DFT results

With r²SCAN with HSE06 band edges, we obtain for aluminum substituting for titanium in monoclinic Lu2Ti4O11 (C2/c, #15) (Wyckoff site 8f, x = 0.03, y = 0.48, z = 0.4) (remark: further charges may be stable) a number of unpaired electrons in the +2 charge state of 1, a number of unpaired electrons in the 0 charge state of 1 and a number of unpaired electrons in the -1 charge state of 0.00.
Calculations on monoclinic Pd8Al2Se (C2/m, #12) with r2SCAN yield a hyperbolic spectral bandwidth Δ(ħω) of 0.00 eV and a ⟨ε_2^inter⟩ (800–2500 nm) of 34.
With PBEsol, we obtain for tetragonal Y4RuCu3 (P4/mmm, #123) a computed band gap E_g of 0.00 eV.
With r2SCAN, we obtain for rhombohedral TiNb4 (R-3m, #166) a mean atomic volume of 17.8 Å³/atom.
With evGW0@PBEsol, we obtain for tetragonal KMgP (P4/nmm, #129) a computed band gap E_g of 2.77 eV.
Calculations on monoclinic Ba3Cu4Zn2 (C2/m, #12) with r2SCAN yield an imaginary part of the interband dielectric function at 0.5 eV of 82, an imaginary part of the interband dielectric function at 0.75 eV of 48, an imaginary part of the interband dielectric function at 1 eV of 34, an imaginary part of the interband dielectric function at 1.25 eV of 26, an imaginary part of the interband dielectric function at 1.5 eV of 19 and an imaginary part of the interband dielectric function at 2 eV of 11.
With optB88-vdW, we obtain for boron substituting for carbon (next to 3 Mo and 3 Ta) in hexagonal Ta2Mo5C3N4 (P-6m2, #187) (dopant: B, 16.7%) a density of states within about 0.4 eV of the Fermi energy of 0.465 states/eV per atom.
Calculations on La3SmNi4 (Pm) with r2SCAN (remark: 4f moments left out) yield a net spin moment of 0.00 μB per atom.
With r²SCAN with HSE06 band edges, we obtain for tantalum substituting for silicon in zinc blende Ge0.5Si0.5 (optimal growth conditions for forming the defect) (remark: further charges may be stable) a formation energy with the Fermi level at midgap of 4.97 eV.
With r²SCAN+rVV10, we obtain for NiMnFeS3 (P21/m) a shortest Fe–S bond length of 2.19 Å, a shortest Ni–S bond length of 2.24 Å and a shortest Mn–S bond length of 2.42 Å.
Calculations on monoclinic ordered Al0.75Ga0.25O (C2, #5) (+2% equibiaxial strain in (001)) with HSE12 yield a computed E_g^dir of 4.061 eV and a 50th-percentile optical transition energy of 8.444 eV.
With DD-RSH-CAM, we obtain for sodium substituting for magnesium in magnesium monoxide (MgO) (remark: further charges may be stable) a (-/0) level relative to the valence band maximum of 1.80 eV and a (-/0) level's depth below the conduction band minimum of 6.76 eV.
Calculations on orthorhombic Be31CoO32 (Fmm2, #42) with r2SCAN yield a mean atomic volume of 7.2 Å³/atom.
Calculations on the orthorhombic RaAg2SnS4 (010) surface (I222, #23) (thickness t = 3.6 Å) with PET-MAD-S 1.6 (machine-learned potential) yield a surface energy σ of 0.32 J m⁻².
With r2SCAN, we obtain for tetragonal Sr2NiAuN (P4/mmm, #123) a 400–700 nm absorption cross section per volume of a sphere in water in the small-particle limit of 30 μm²/μm³ and a 700–1350 nm absorption cross section per volume of a sphere in water in the small-particle limit of 8.5 μm²/μm³.
Calculations on rhombohedral Y2Ru3Cu (R-3m, #166) with HSE06 yield a computed band gap E_g of 0.00 eV.
With r²SCAN+U, we obtain for monoclinic KMnF4·H2O (C2/c, #15) a magnetic ordering temperature in the mean-field approximation of 43 K, a Weiss temperature of -40 K and a magnon energy bandwidth of 5.6 meV.
With PBEsol, we obtain for Cu2Ga4Bi (I4/mmm) a shear modulus of elasticity of 16 GPa and a Young's modulus E of 44 GPa.
With r²SCAN+rVV10, we obtain for triclinic C14H20CoN18S2 (P-1, #2) an elastic stiffness C45 of -2.8 GPa, an elastic stiffness C46 of -0.8 GPa and an elastic stiffness C56 of 1.5 GPa.
Calculations on C26H32Cl2N4NiO2 (P-1) with r²SCAN+rVV10 yield an occupation n_2p per N atom of 4.0, a centre of gravity of the occupied N 2p states with respect to the top of the valence band of -6.37 eV, an occupation n_1s per H atom of 0.6, a centre of gravity of the occupied H 1s states with respect to the top of the valence band of -6.65 eV, an occupation n_3d per Ni atom of 8.3 and a centre of gravity of the occupied Ni 3d states with respect to the top of the valence band of -1.80 eV.
With r2SCAN, we obtain for Mg3RhAl3Si2 (P-62m) a 400–700 nm absorption cross section per volume of a sphere in water in the small-particle limit of 12 μm²/μm³ and a 700–1350 nm absorption cross section per volume of a sphere in water in the small-particle limit of 6.1 μm²/μm³.
With HSE06 with r²SCAN's spin-orbit shift, we obtain for the 2D heterostructure Mo0.5W0.5S2/InSe a computed energy gap of InSe of 2.39 eV and a computed energy gap of Mo0.5W0.5S2 of 2.05 eV.
Calculations on Cd6SSe2Te3 (Pm) with r2SCAN (remark: doubtful: it includes the strain energy of another functional's geometry) yield a formation energy per atom of -0.64 eV atom⁻¹.
Calculations on rhombohedral PN5S3F2 (R3m, #160) with r²SCAN+rVV10 yield a formation energy per atom of -0.22 eV atom⁻¹.